{"formula": "Hf2V2C3", "sg": "C2/m", "xc": "r²SCAN", "principal component of the electric field gradient at the hafnium site [×10²¹ V/m²]": 13.0, "asymmetry parameter η of the Hf EFG tensor": 0.00, "abs(CQ) for Hf [MHz]": 1056, "position of the highest-frequency peak in the hafnium NQR spectrum [MHz]": 226, "principal component of the electric field gradient at the vanadium site [×10²¹ V/m²]": -7.07, "asymmetry parameter η of the V EFG tensor": 0.40}
{"formula": "Ca2Cu", "sg": "C2/m", "xc": "r²SCAN", "principal component of the electric field gradient at the copper site [×10²¹ V/m²]": 3.22, "asymmetry parameter η of the Cu EFG tensor": 0.63, "abs(CQ) for Cu [MHz]": 17.1, "position of the highest-frequency peak in the copper NQR spectrum [MHz]": 9.11}